{"formula": "Zn3InGaS5", "sg": "R3m", "xc": "r2SCAN+rVV10", "electron effective mass [m_e]": 0.83}
{"formula": "ordered Na0.25Li0.75I", "sg": "Pm-3m", "xc": "DFT (PBE)", "electron effective mass [m_e]": 0.29}